Zr₄Ni₇PdSb₄ in P-6m2, near configuration | DFT (r2SCAN) | shortest distance between the two Pd atoms 2.697 Å